With HSE06+SOC, we obtain for Ba3Si4 (P4_2/mnm) an intrinsic carrier density at room temperature of 6.3e+16 per cm³, an intrinsic carrier density at 600 K of 4.8e+18 per cm³ and an intrinsic carrier density at 900 K of 2.8e+19 per cm³.
Calculations on Ho4Zr3O12 (P-1) with r2SCAN yield a formation energy from the elements of -3.88 eV per atom.
Calculations on VW3CN3 (Amm2) with LDA yield a near-Fermi-level density of states (DOS, window half-width ≈ 0.2 eV) of 0.418 states/eV per atom.
With r2SCAN, we obtain for Hf2MnCoIr2Al2 (P-4m2) a magnitude of the Mn quadrupole coupling constant of 2.53 MHz, a highest-frequency Mn NQR line of 0.760 MHz and a η of the EFG at Co of 0.00.
With r2SCAN, we obtain for YTiTaIr2 (I-4m2) an average interband contribution to Im(ε) in the 800–2500 nm range of 25.
Calculations on fluorine substituting for oxygen (F_{O}) in a-GeO2 with HSE06 (remark: this method failed its lab check; a learned potential made the glass) yield a σ[ε(+1/0)] over sites, level referenced to the VBM of 0.49 eV, a σ[ε(0/-1)] over sites, level referenced to the VBM of 0.32 eV and a σ[ε(+1/-1)] over sites, level referenced to the VBM of 0.28 eV.
Calculations on AgGaP2S6 (C2) with r2SCAN+rVV10 and r2SCAN (remark: signs depend on the cell's orientation) yield a piezo constant e14 of -0.02 C m⁻², a piezo constant e16 of -0.08 C m⁻², a piezo constant e21 of -0.09 C m⁻², a piezo constant e22 of 0.07 C m⁻², a piezo constant e23 of 0.02 C m⁻² and a piezo constant e25 of 0.01 C m⁻².
With r2SCAN+rVV10, we obtain for ordered CsNa0.5Li1.5As (Pm) an effective mass of holes in the b direction of 0.30 m_e, an effective hole mass along the crystallographic c axis of 1.4 m_e and a hole effective mass along [100] of 49 m_e.
Calculations on UCo2Pt2Sn (P-4m2) (2 + 2 superlattice) with PBEsol (remark: doubtful) yield a theoretical density of 15.02 g/cm³, a mean nearest-neighbour (NN) spacing of 2.581 Å, a lattice parameter along the a axis of 5.216 Å, a cell length c of 7.028 Å, an average distance from Co to its 6 nearest neighbors of 2.505 Å and an average distance from Pt to its 6 nearest neighbors of 2.630 Å.
Calculations on FeNiPd4 (Cmmm) with HSE06 yield a calculated band gap Eg of 0.00 eV.
Calculations on PtSi2 (Cmce) with r2SCAN yield an ε″ (interband, 0.5 eV) of 42, an ε″ (interband, 0.75 eV) of 38, an ε″ (interband, 1 eV) of 27, an ε″ (interband, 1.25 eV) of 18, an ε″ (interband, 1.5 eV) of 18 and an ε″ (interband, 2 eV) of 14.
Calculations on FeCuZn4 (Cmmm) with r2SCAN yield a mean Bader basin volume V_Bader of Fe of 12.3 Å³, a mean Bader basin volume V_Bader of Cu of 12.8 Å³ and a mean Bader basin volume V_Bader of Zn of 13.3 Å³.